First-principles data

## tetragonal Ta2MoCo9 (P4/mmm, no. 123)
r²SCAN results
ε_2^inter(0.5 eV): 26
ε_2^inter(0.75 eV): 26
ε_2^inter(1 eV): 33
ε_2^inter(1.25 eV): 42
ε_2^inter(1.5 eV): 47
ε_2^inter(2 eV): 50

## monoclinic Ba6La2Al4O15 (P2/c, no. 13)
r²SCAN shifted to the HSE06 gap results
energy at which direct absorption first reaches 1 per micrometre: 6.01 eV
theoretical optical absorption onset relative to E_g: 0.33 eV
energy at which direct absorption first reaches 10 per micrometre: 6.39 eV
linear absorption coefficient (direct transitions, 589 nm): 0.00 per μm
ideal solar cell efficiency for a 0.5 μm thick absorber with direct absorption only: 0.0 %

## hexagonal ThPtIn (P-62m, no. 189), (11-21) face, top layer PtIn, then Th
r²SCAN results
WF: 4.0 eV

## Sn5Sb2 (R-3m)
rev-vdW-DF2 results
ΔH_f: 0.0 eV per atom

## antiperovskite Sc3InB (Pm-3m), (100) surface
r²SCAN results
specific surface energy: 1.2 J/m^2

## tetragonal NiAg6Zn (P4/mmm, no. 123)
MACE-MPA-0 (machine-learned potential) results
ΔH_f: 0.1 eV per atom

## tetragonal Fr4CrS4 (P42/nmc, no. 137)
r²SCAN+rVV10 results
ΔH_f: -1.2 eV per atom

## SrNi2(AsO4)2 (R-3)
r²SCAN+U and HSE06 results
maximum polar-mode LO frequency ω_LO: 926 cm-1

## tetragonal Sm2Pd2In (P4/mbm, no. 127)
r²SCAN results
real part of the relative permittivity at 633 nm: -0.93
ε″(633 nm): 15

## non-crystalline Ni57Ta43
r²SCAN results
remark: a learned potential made the glass; this method failed its lab check
total thermal conductivity λ at T = 100 K: 1.93 W/(m K)
total thermal conductivity λ at T = 150 K: 2.73 W/(m K)
total thermal conductivity λ at T = 200 K: 3.50 W/(m K)
total thermal conductivity λ at T = 250 K: 4.26 W/(m K)
total thermal conductivity λ at T = 400 K: 6.54 W/(m K)
total thermal conductivity λ at T = 500 K: 8.08 W/(m K)

## cubic ScPtCuAl (F-43m, no. 216)
r²SCAN results
closest Pt–Al contact distance: 2.71 Å
closest Sc–Cu contact distance: 2.71 Å
closest Sc–Pt contact distance: 2.71 Å

## tetragonal Ti4Mn (I4/m, no. 87)
GGA-PBEsol results
average volume per atom: 15 Å3/atom